Simulation summary

Calculations on rocksalt SnAs with r2SCAN yield a tin 5s occupation number per atom of 1.6, an occupied Sn 5s band centre relative to EF of -6.87 eV, a tin 5p occupation number per atom of 2.1, an arsenic 4s occupation number per atom of 1.7, an occupied As 4s band centre relative to EF of -10.85 eV and an arsenic 4p occupation number per atom of 3.6.